Computed values

monoclinic CoHf2Pt3Si4 [Cm, monoclinic] by PET-OMat-S (machine-learned potential) => unit cell volume 306.0 Å³, number of formula units Z 2
orthorhombic B2Fe3Ni [Fmm2, orthorhombic] by DFT (PBEsol) => unit cell volume 207.9 Å³, number of formula units Z 4
hexagonal Fe12Gd2P7 [P-6, hexagonal] by PBE+U => unit-cell volume (21 atoms) 255.6 Å³
hexagonal SeTe2 [P63mc, hexagonal] by r2SCAN+rVV10 => unit cell volume 182.8 Å³, number of atoms in the cell 6